{"formula": "TiMoN2", "sg": "P-6m2", "xc": "r²SCAN", "remark": "doubtful", "electron-phonon resistivity at 300 K [uOhm cm]": 43}